DFT results

Fmmm Rb2P3(111) on P42/mnm ZnF2(110)
functional: r2SCAN+rVV10
work of separation: 0.54 J m⁻²
minimum interfacial distance: 2.28 Å
potential step due to the interface dipole: -2.04 eV

Nb2GaAl [P21/m]
functional: r2SCAN
ρλ product along the least favorable axis: 27.8 ×10⁻¹⁶ Ω m²

Ti5Ge0.75Ga2.25 [P63/mcm], configurationally random alloy
functional: r2SCAN
enthalpy of mixing: -7.6 meV/atom
regular-solution coefficient of the mixing energy: -0.108 eV per shared site
net spin magnetic moment per atom: 0.14 Bohr magnetons per atom
D_calc: 5.73 g cm⁻³
(V − V_Vegard)/V_Vegard: -0.1 %

Y2Mo3O12 [Pba2], H_i, in the growth environment that most promotes this defect
functional: r2SCAN with HSE06 band edges
formation energy for EF in the middle of the band gap: 0.11 eV

AgCu2TeO6 [C2/c]
functional: r2SCAN
remark: has imaginary modes
minimum phonon frequency (negative if imaginary): -18 cm⁻¹
largest phonon frequency in the Brillouin zone: 690 cm⁻¹
highest LO phonon frequency at Γ: 679 cm⁻¹

SnGe3I8 [R-3m]
functional: r2SCAN+rVV10
E_above_hull: 9 meV/atom
E_coh: 2.63 eV/atom
D_calc: 5.04 g cm⁻³
formation energy with SOC: -0.339 eV/atom

ZrMoTe4 [Pmmn]
functional: r2SCAN+rVV10
lowest zone-center optical phonon frequency (negative if imaginary): 18.00 cm⁻¹

Fe8O9 [P-1]
functional: HSE06
max. abs. magnetic moment per Fe atom (within atomic spheres): 4.00 μB
max. abs. magnetic moment per O atom (within atomic spheres): 0.17 μB

FrNi(CO3)2 [R-3]
functional: r2SCAN+U
electronic density of states at the Fermi level N(EF): 0.20 per eV per atom

MgZr12Al3 [P4/mmm]
functional: r2SCAN
electron occupation of the 4d subshell per zirconium atom: 3.2
zirconium 4d band centre (filled states only, Fermi level at zero): -1.43 eV
electron occupation of the 3p subshell per aluminum atom: 2.4
aluminum 3p band centre (filled states only, Fermi level at zero): -2.23 eV

Sr6N3Cl2F [P-3m1]
functional: HSE06
calculated smallest direct band-gap energy Eg,dir: 2.92 eV
calculated band gap with SOC: 2.76 eV

AuC3NH5Cl [P21/m]
functional: r2SCAN+rVV10
hole effective mass along [010]: 1.2 m_0
hole band mass in a direction inclined at 4° to [100]: 5.8 m_0
hole effective mass at 4° from the normal to the ab plane: 44 m_0

CaCuSn3 [Cmmm], (001) surface, ending in CaSn over CuSn2 and, on the other side, ending in CuSn2 over CaSn
functional: r2SCAN
surface energy averaged over both terminations: 0.69 J m⁻²
mean direction-averaged surface stress (tensile positive): 0.9 N/m

ZnMn4Fe3N8 [P-4m2], j: 1.2, double counting: fixed, bands: r2scan, kelvin: 600, wavelength: 5000
functional: r2SCAN+DMFT at 600 K with J = 1.2 eV, no U on the anions and a fixed double counting, paramagnetic, from the conductivity under 0.5 eV
plasma energy from the DMFT conductivity integrated up to 0.5 eV: 3.63 eV

Ca4MgAl10C10 [R3m]
functional: r2SCAN
magnetization M: 0.0 Bohr magnetons per atom

LaNiO2 [P4/mmm]
functional: PBE0
B0: 157 GPa

CaMg6Ag4 [P-6m2]
functional: r2SCAN
shear elastic modulus: 16.3 GPa
elastic modulus (E): 44.1 GPa
Poisson's ratio ν: 0.36
D_calc: 4.33 g cm⁻³
B: 51.6 GPa
elastic anisotropy (universal index): 0.57

Cs2W2O7 [P21/c]
functional: r2SCAN
E_above_hull: 12 meV/atom
E_coh: 5.76 eV/atom
D_calc: 6.60 g cm⁻³
formation energy with SOC: -2.371 eV/atom

C9H8BrNO2 [P-1]
functional: r2SCAN+rVV10
E_above_hull: 425 meV/atom
E_coh: 4.82 eV/atom
D_calc: 1.91 g cm⁻³

P-3m1 Co2AlSi2(01-11) on F-43m GaSb(100)
functional: r2SCAN+rVV10
minimum interfacial distance: 2.38 Å
potential step due to the interface dipole: 0.53 eV

MnCuAuZn [F-43m]
functional: r2SCAN
μ0M: 0.83 T
degree of spin polarisation at the Fermi energy: -26 %

tetragonal spinel LiZnNbO4 [P4322]
functional: r2SCAN
average LO phonon energy: 73 meV

AuGe2S2 [C2/m]
functional: r2SCAN + SOC
remark: The undoped crystal's own electrons and holes change the coefficient by 10 μV/K or more up to 10²¹ per cm³ at 300 K, up to 10²¹ at 600 K and up to 10²¹ at 900 K, and the second set's often at heavier doping and lower temperature too. Those values hang on the overlap, and on giving electrons and holes the same relaxation time. r2SCAN can close a real gap. HSE06 gives these bands no gap
undoped Seebeck coefficient at room temperature in the density-of-states scattering model: -18 uV/K
undoped Seebeck coefficient at 600 K in the density-of-states scattering model: -54 uV/K
undoped Seebeck coefficient at 900 K in the density-of-states scattering model: -54 uV/K

InGa2P2Sb [Imm2], -0.75% [010] uniaxial strain
functional: r2SCAN
remark: without LO-TO splitting
highest optical phonon frequency at Γ: 338 cm⁻¹